First-principles data

| Formula | Space group | Functional | Result |
|---|---|---|---|
| Cu2CaF9 | P321 | r2SCAN | absolute value of the nuclear quadrupole coupling constant of copper 30.2 MHz; highest pure quadrupole resonance frequency of copper 16.1 MHz |
| C6H38B2MgN18 | R-3 | r2SCAN+rVV10 | volume per atom 8 Å3/atom |